## a-Al0.47Y0.26Si0.14B0.13O0.92N0.433
r2SCAN+rVV10 results
remark: a learned potential made the glass
longitudinal speed of sound: 6.68 km/s
transverse speed of sound: 3.66 km/s

## triclinic Pd13Te2 (space group P-1)
DFT-r2SCAN results
plasma frequency: 3.14 eV
rms Fermi velocity: 3.04 ×10⁵ m/s
resistivity times mean free path: 16.3 ×10⁻¹⁶ Ω m²
lowest plasma frequency: 2.79 eV
highest plasma frequency: 3.39 eV
resistivity times mean free path along best axis: 14.6 ×10⁻¹⁶ Ω m²

## CuAu-ordered CuInS2 (space group P-4m2), +1% biaxial strain in the (001) plane
DFT-PBEsol results
lowest optical phonon at the zone centre (negative if imaginary): 65.44 cm⁻¹

## triclinic MgMnSiO5 (space group P-1)
r2SCAN+U results
nearest neighbours (Si–O): 1.63 Å
nearest neighbours (Mn–O): 1.83 Å
nearest neighbours (Mg–O): 1.98 Å

## MgGa2/AlGaN2(10-10) Schottky contact
DFT-r2SCAN results
interface energy: 1.02 J/m²

## rhombohedral NiIr (space group R-3m)
DFT-r2SCAN results
absorption of a small sphere in water (400 to 700 nm): 10 μm²/μm³
absorption of a small sphere in water (700 to 1350 nm): 2.4 μm²/μm³

## Pb5Cu2(CO3)(SO4)3(OH)6 (space group Pmn21)
r2SCAN+rVV10 results
hole mass (along c): 2.8 m_e
hole mass (along b): 8.9 m_e

## triclinic SbI3Br2Cl6 (space group P-1)
r2SCAN+rVV10 results
bulk over shear modulus: 1.87
longitudinal sound speed: 2.25 km/s
transverse sound speed: 1.26 km/s
mean sound speed: 1.40 km/s
Debye temperature: 130 K
minimum lattice thermal conductivity: 0.26 W/(m K)